| formula | space group | case | functional | hole mobility from full matrix elements [cm²/(V s)] |
|---|---|---|---|---|
| CuPN2 | I-42d | - | full matrix elements in PBEsol, on HSE06's bands | 11 |
| SnCd2SiP4 | I-4, #82 | - | full matrix elements in PBEsol, on HSE06's bands | 130 |
| ZnCd3S4 | P-43m, #215 | carriers: holes | full matrix elements in PBEsol, on HSE06's bands | 30 |
| Ag3Rb3As2 | R-3m, #166 | - | full matrix elements in PBEsol, on HSE06's bands | 8 |